Crystal; Symmetry; Functional; Result
Ta₂TiC₂Si; I4mm, tetragonal; MACE-MPA-0 (machine-learned potential); cell volume V (12 atoms) 162.4 Å³
hafnium tantalum nitride (HfTaN₂); P3̄m1, trigonal; rev-vdW-DF2; "cell volume V (4 atoms) 45.21 Å³; volume per atom 11.30 Å³"
ordered Ba₂SnSe₀.₅S₃.₅; P1, triclinic; PET-OMat-S (machine-learned potential); cell volume V (14 atoms) 445.6 Å³
hafnium molybdenum carbide (Hf₂Mo₂C₃); C2/m, monoclinic; r²SCAN+rVV10; cell volume V (14 atoms) 176.7 Å³
zinc hafnium arsenide (ZnHfAs₂); R3̄m, rhombohedral; SevenNet-l3i5 (machine-learned potential); cell volume V (hexagonal axes, Z = 3) 234.1 Å³
magnesium zinc sulfide (Mg₂Zn₃S₅); R3m, rhombohedral; LDA; "cell volume V (hexagonal axes) 603.0 Å³; number of formula units Z 3; volume per atom 20.10 Å³"
intermetallic NbAl₁₂; R3̄, rhombohedral; r²SCAN; cell volume V (hexagonal axes, 39 atoms) 627.1 Å³
yttrium bismuth antimonide (Y₂BiSb); I4₁/amd, tetragonal; r²SCAN+rVV10; cell volume V (Z = 4) 485.6 Å³
Au4Ag2Sn3; C2/m; HSEsol+SOC; "cell volume V 348.3 Å³; number of atoms in the cell 18; volume per atom 19.35 Å³"
Fr₆Te₂SeS; P3, trigonal; PET-MAD-S 1.6 (machine-learned potential); "cell volume V 470.2 Å³; number of formula units Z 1; volume per atom 47.02 Å³"
potassium sodium oxide (KNaO); P4/nmm, tetragonal; PBEsol; "cell volume V 97.96 Å³; number of atoms in the cell 6"
gadolinium aluminum germanide (Gd₂Al₃Ge₄); Cmce, orthorhombic; r²SCAN; cell volume V (Z = 4) 699.1 Å³